* Sr2InRhO6 (space group #14): r2SCAN meta-GGA site-averaged Rh spin moment (incl. induced contributions) 2 μB
* CsNaIn2Si2 (space group P4mm): HSEsol density of electronic states g(E) within roughly 0.2 eV on either side of the Fermi level 0.121 states/eV per atom
* Mg4NiO5 (space group R-3m), temperature: 300: r2SCAN+U (remark: without scattering by spins) lattice thermal conductivity along the most conductive direction at 300 K (BTE, r2SCAN+U) 24.83 W m-1 K-1, r2SCAN+U BTE mean phonon thermal conductivity at 300 K neglecting phonon-isotope scattering 22.95 W m-1 K-1, BTE-calculated LTC along the a axis at 300 K using r2SCAN+U 24.83 W m-1 K-1, lattice thermal conductivity along the b axis at 300 K (BTE, r2SCAN+U) 24.83 W m-1 K-1, c-axis lattice thermal conductivity at 300 K from the Boltzmann transport equation with r2SCAN+U 13.50 W m-1 K-1
* MgTiPt2Sb2 (space group #122): r2SCAN meta-GGA ab-plane effective electron mass 0.77 m_0, me* along c 6.9 m_0
* Ca2RhAgC (space group #123): r2SCAN meta-GGA Ca-site Vzz -5.45 ×10²¹ V/m², asymmetry parameter η of the Ca EFG tensor 0.33, magnitude of CQ(Ca) 5.38 MHz, highest NQR transition frequency for Ca 1.14 MHz, Rh-site Vzz -26.2 ×10²¹ V/m², asymmetry parameter η of the Rh EFG tensor 0.00
* Mg4Rh3Ag (space group #166): r2SCAN meta-GGA E_form -0.44 eV/atom
* HfNbPd (space group #129): rMS-RPBEl calculated E_gap 0.00 eV
* Sr5Bi2O2 (space group P4/mmm), at 300 K: r2SCAN+rVV10 phononic part of the thermal conductivity for heat flow along the crystallographic a axis 2.6 W m-1 K-1, lattice thermal conductivity along the b axis 2.6 W m-1 K-1, lattice thermal conductivity κl in the c direction 2.2 W m-1 K-1
* GaAl2P3 (space group #20): r2SCAN meta-GGA volume 20.5 Å3/atom
* α-NaFeO2: r2SCAN+U single-axis rms displacement u_rms (Na, 298 K) 0.088 Å, single-axis rms displacement u_rms (Fe, 298 K) 0.065 Å, single-axis rms displacement u_rms (O, 298 K) 0.070 Å
* MgLu2TiO6(010) surface (space group #14), film 5.5 angstroms in thickness: SevenNet-l3i5 (machine-learned potential) surface formation energy 1.19 J/m^2
* CrZn6 (space group #225): r2SCAN meta-GGA modulus of elasticity in shear 49.4 GPa, Young's modulus E 124 GPa, Poisson ratio (ν) 0.25, ρ 6.90 g cm⁻³, incompressibility K 83.6 GPa, elastic anisotropy index Aᵁ 0.71
* Ag2HgSiTe4 (space group #121), n-type carriers: HSE06 + SOC (PF/τ)_max (300 K) 3.9 ×10¹⁰ W/(m K² s), (PF/τ)_max (600 K) 13 ×10¹⁰ W/(m K² s), (PF/τ)_max (900 K) 25 ×10¹⁰ W/(m K² s)
* Zr2Hf2PtSe10 (space group #156): DFT-LDA (remark: doubtful: the gap is so narrow that the bands may be crossed or inverted) calculated Eg^dir 0.837 eV
* BiHgN (space group #12): r2SCAN+rVV10 elastic constant C11 52.9 GPa, elastic constant C12 32.9 GPa, elastic constant C13 3.5 GPa, elastic constant C22 58.6 GPa, elastic constant C23 3.8 GPa, elastic constant C33 9.4 GPa
* R-3m Th3N4(0001) on Pnma SrZnO2(001): r2SCAN+rVV10 with HSE06 band edges hole barrier from Th3N4 into SrZnO2 1.56 eV, electron barrier from SrZnO2 into Th3N4 -0.06 eV